Computed values

r2SCAN+rVV10 shifted to the HSE06 gap gives CaAg2F12 [P-4m2] a long-wavelength index of refraction of 1.94, an optical permittivity ε_opt of 3.77, an optical constant n at 589 nm of 2.08, a birefringence in the long-wavelength limit of 0.008, a 589 nm birefringence of 0.033 and a Vd of 8.2.
HSE predicts that monoclinic Cu3Sn4 [C2/m, monoclinic] (remark: without LO-TO splitting) has an ω_max(Γ) of 195 cm^-1.
r²SCAN gives cubic Ni3Al4 [Ia-3d, cubic] a Vzz(Ni) of -1.36 ×10²¹ V/m², an EFG asymmetry (Ni) of 0.18, an absolute value of eQV_zz/h at the nickel nucleus of 5.34 MHz and a Ni NQR frequency ν_NQR (highest line) of 2.69 MHz.
r²SCAN gives orthorhombic Zn2AsN3 [Imm2, orthorhombic] (temperature: 300) a c-axis κ_lat at 300 K from first-principles Boltzmann transport (r²SCAN) of 37.56 W/mK.
r²SCAN predicts that LaAg2F8 [I422] has an average Bader volume of Ag of 15.1 Å³, an average Bader volume of La of 17.8 Å³ and an average Bader volume of F of 15.2 Å³.
HSE predicts that monoclinic Cs3Dy2YTe6 [C2/m, monoclinic] (remark: 4f levels left out) has a calculated Eg (direct) of 2.55 eV, a bandgap calculated with spin–orbit coupling (SOC) of 1.60 eV and a calculated Eg^dir (with SOC) of 2.42 eV.
r²SCAN predicts that monoclinic Y4Co2Sn5 [C2/m, monoclinic] (biaxial ε∥ = -0.5%, (010) plane) has a calculated VBM–CBM gap of 0.00 eV.
r2SCAN+SOC predicts that cubic V6MnGe [Pm-3, cubic] has a V orbital moment for magnetization along the a axis of -0.006 Bohr magnetons.